Computed values

r²SCAN with HSE06 band edges predicts that iron replacing antimony in orthorhombic BaSbO2Cl (Cmcm) has an emission FWHM at room temperature for hole capture in charge state -1 of 0.68 eV.
r²SCAN predicts that orthorhombic Y2Cu2Zn (Immm) has a second-order elastic constant C44 of 22.0 GPa, a second-order elastic constant C55 of 28.2 GPa and a second-order elastic constant C66 of 52.7 GPa.
HSE06 with spin–orbit coupling gives electrons in orthorhombic RbKS (Pnma) a Seebeck coefficient (1e+18 cm⁻³ doping, 300 K) of -345 μV K⁻¹, a Seebeck coefficient (1e+19 cm⁻³ doping, 300 K) of -161 μV K⁻¹ and a Seebeck coefficient (1e+20 cm⁻³ doping, 300 K) of -45 μV K⁻¹.
r²SCAN+D3(BJ) predicts that W3ZrS8 (P-6m2) has a ρ_calc of 6.579 g/cc, a mean nearest-neighbour distance of 2.444 Å, a cell length a of 3.257 Å, a unit-cell parameter c of 24.70 Å and an avg. NN distance at the Zr site (6 neighbors) of 2.502 Å.
In the lab, SrMoO4 (I41/a) shows a refractive index of 1.91 (at 589 nm). PBEsol predicts that rhombohedral SrMoO4 (R-3m) has a lowest q = 0 optical phonon frequency ν_opt (minus sign if imaginary) of -284.5 cm-1, a mean high-frequency relative permittivity of 10.24 and a directionally averaged long-wavelength refractive index of 3.200.
As measured, Hg(OH)2(HgSO4)2(H2O) (monoclinic) has a density of 6.18 g/cm³. r²SCAN+rVV10 gives monoclinic Hg3(SO4)2(OH)2·H2O (C2/c) an energy above the ground-state hull of 0.0 meV per atom, an E_coh of 3.55 eV atom⁻¹, a ρ_calc of 6.30 g/cc and a ΔEf with SOC of -1.094 eV atom⁻¹.
r²SCAN+rVV10 gives monoclinic Bi2Te3 (C2/m) a Bi–Te nearest-neighbor distance of 2.95 Å.
r²SCAN gives OsAl2 (I4/mmm) an Al-site Vzz of -1.42 ×10²¹ V/m², a (Vxx − Vyy)/Vzz at the Al site of 0.00, an absolute value of eQV_zz/h at the aluminum nucleus of 5.04 MHz and a highest ν_NQR(Al) of 1.51 MHz.
r²SCAN gives tetragonal NdMn4Al8 (I4/mmm) a ρ × λ (worst axis) of 33.6 ×10⁻¹⁶ Ω m².
HSE06 predicts that hexagonal In(IO3)3 (P63) has a calculated smallest direct band-gap energy Eg,dir of 5.03 eV, a bandgap calculated with spin–orbit coupling (SOC) of 4.97 eV and a calculated direct gap Eg,dir with spin-orbit coupling included of 4.97 eV.
r²SCAN+rVV10 gives tetragonal CsTl6Bi2 (P4/mmm) a Tl 6s contribution to N(EF) in states per eV per Tl atom of 0.097, a Tl 6p contribution to N(EF) in states per eV per Tl atom of 0.47, a Bi 6s contribution to N(EF) in states per eV per Bi atom of 0.049 and a Bi 6p contribution to N(EF) in states per eV per Bi atom of 0.55.
r²SCAN predicts that tetragonal Zr4NiPd (P4/mcc) has a Ni–Ni nearest-neighbor distance of 2.68 Å, a Pd–Pd nearest-neighbor distance of 2.68 Å and a Zr–Ni nearest-neighbor distance of 2.74 Å.
r²SCAN gives LiSi2BO6 (Ibam) a Li-site Vzz of -0.168 ×10²¹ V/m², a (Vxx − Vyy)/Vzz at the Li site of 0.25, an absolute value of eQV_zz/h at the lithium nucleus of 0.163 MHz, a highest ν_NQR(Li) of 0.082 MHz, a Si-site Vzz of 1.02 ×10²¹ V/m² and a (Vxx − Vyy)/Vzz at the Si site of 0.32.
r²SCAN+rVV10 gives a TaP(001)/ScSe(100) stack a minimum atom–atom distance between film and substrate of 2.62 Å.
SevenNet-0 (machine-learned potential) gives IrAg2CuAl4 (P3m1) an atomic volume of 16.0 Å³/atom.
r²SCAN predicts that rhombohedral RuIrF6 (R-3) has a Curie transition temperature of 3.0 K, a magnetic transition temperature from mean-field theory (MFT) of 3.6 K, a Curie–Weiss temperature of 3.6 K, a magnon energy bandwidth of 3.8 meV, a spin wave stiffness parameter Dsw of 15 meV Å² and an exchange stiffness parameter of 0.06 pJ/m.